1. triclinic ordered Ba1.5Sr0.5N2Cl [P1]: PET-OMat-S (machine-learned potential) ΔH_f -1.27 eV/atom
2. orthorhombic Mn6Ga5Al [Cmmm]: PBEsol ΔH_f -0.16 eV/atom
3. K2SrTa2O7 [I4/mmm]: PBEsol ΔH_f -2.84 eV/atom
4. tetragonal Zr2NbGe2 [P4/mbm]: revTPSS (remark: doubtful: it includes the strain energy of another functional's geometry) ΔH_f -0.90 eV/atom
5. monoclinic Cu2NiCl6 [C2/m]: r2SCAN+U ΔH_f -0.81 eV/atom
6. rhombohedral GeSi3C3Sn [R3m]: PBEsol ΔH_f 0.36 eV/atom
7. monoclinic BaZn2F7 [P21/c]: r2SCAN ΔH_f -2.85 eV/atom
8. hexagonal La2Co2I [P-6m2]: HSE06 (remark: doubtful: it includes the strain energy of another functional's geometry) ΔH_f -0.38 eV/atom
9. orthorhombic TaWMo4RhIr [Pmm2]: MACE-MPA-0 (machine-learned potential) ΔH_f -0.11 eV/atom
10. vacancy-ordered double perovskite Tl2ZrCl6 [Fm-3m]: r2SCAN+rVV10 ΔH_f -1.82 eV/atom
11. orthorhombic CeRu2B2 [Fddd]: r2SCAN ΔH_f -0.60 eV/atom
12. monoclinic BaP2 [P21/c]: r2SCAN ΔH_f -1.00 eV/atom